DFT (r2SCAN) predicts that orthorhombic Tb-Ir-Cu compound Tb$_{2}$Ir$_{2}$Cu (Immm) has a unit cell volume of 194.8 Å³ and a number of atoms in the cell of 10.
DFT-PBEsol gives hexagonal Hg-Sc-Au compound HgScAu (P6$_{3}$/mmc) a unit cell volume of 115.6 Å³ and a number of formula units Z of 2.
DFT-PBEsol gives tetragonal Cu$_{3}$Pd$_{3}$Sb$_{2}$ (copper palladium antimonide) (I$\bar{4}$m2) a unit cell volume (16 atoms) of 241.2 Å³ and a volume per atom of 15.07 Å³.
DFT-PBEsol gives hcp Zn (P6$_{3}$/mmc) a unit cell volume (2 atoms) of 28.01 Å³.
rev-vdW-DF2 gives rhombohedral Nb$_{3}$C$_{2}$ (niobium carbide) (R$\bar{3}$m) a unit cell volume (hexagonal axes, 15 atoms) of 193.4 Å³.
Stillinger-Weber (force field) gives trigonal Cd$_{3}$Hg$_{3}$S$_{3}$TeSe$_{2}$ (P31m) a unit cell volume (12 atoms) of 327.0 Å³ and a volume per atom of 27.25 Å³.
SCAN+rVV10 gives PbGa2Se2Te2 (Cccm) a unit cell volume of 814.1 Å³ and a number of formula units Z of 4.
MACE-MPA-0 (machine-learned potential) predicts that Ge3Si (P3m1) has a unit cell volume of 181.0 Å³, a number of formula units Z of 2 and a volume per atom of 22.63 Å³.
DFT-PBEsol predicts that Ag2HgGeSe4 (I-42m) has a unit cell volume (Z = 2) of 344.9 Å³.
r2SCAN+rVV10 predicts that LiMg(CN2)(N3) (P2/m) has a unit cell volume (8 atoms) of 84.96 Å³.
DFT-PBEsol gives K2NiF4 (I4/mmm) a unit cell volume of 205.7 Å³ and a number of atoms in the cell of 14.
DFT (r2SCAN) gives rhombohedral Y-Ti-Co compound Y$_{3}$TiCo$_{8}$ (R3m) (remark: doubtful) a unit cell volume (hexagonal axes, Z = 3) of 527.4 Å³.
DFT-PBE predicts that monoclinic InGa$_{2}$Al$_{4}$PAs$_{6}$ (Cm) has a unit cell volume (28 atoms) of 670.8 Å³.
DFT-PBEsol gives TiNb3C4 (Pm-3m) a unit cell volume (8 atoms) of 86.04 Å³ and a volume per atom of 10.76 Å³.
DFT (r2SCAN) gives InGaAlP3 (P3m1) a unit cell volume (6 atoms) of 132.5 Å³.
DFT-PBEsol gives tetragonal K$_{2}$PbTa$_{2}$O$_{7}$ (potassium lead tantalum oxide) (I4/mmm) a unit cell volume of 345.9 Å³ and a number of formula units Z of 2.
DFT (r2SCAN) gives monoclinic Ti$_{3}$MoB$_{4}$ (titanium molybdenum boride) (Pm) a unit cell volume of 83.12 Å³ and a number of atoms in the cell of 8.
DFT (r2SCAN) gives tetragonal Ti-Mo-W-Al compound Ti$_{3}$MoWAl (I4/mmm) a unit cell volume (24 atoms) of 385.1 Å³.
r2SCAN+rVV10 predicts that RbBa2Ta3O10 (P4/mmm) has a unit cell volume of 242.6 Å³ and a number of formula units Z of 1.
r2SCAN+rVV10 predicts that tetragonal Li-Ba-Pt compound LiBaPt (P4/nmm) has a unit cell volume (6 atoms) of 144.5 Å³ and a volume per atom of 24.08 Å³.
DFT (r2SCAN) gives monoclinic K$_{2}$LiTlI$_{4}$ (potassium lithium thallium iodide) (P2/m) a unit cell volume of 324.1 Å³, a number of formula units Z of 1 and a volume per atom of 40.51 Å³.
DFT (r2SCAN) predicts that hexagonal SrAlGe (strontium aluminum germanide) (P$\bar{6}$m2) has a unit cell volume of 76.35 Å³ and a number of atoms in the cell of 3.
r2SCAN+D3(BJ) gives triclinic C$_{4}$H$_{5}$BrN$_{2}$O (P$\bar{1}$) a unit cell volume (Z = 2) of 282.2 Å³.
DFT (r2SCAN) gives zinc-blende GaP a unit cell volume (8 atoms) of 162.3 Å³.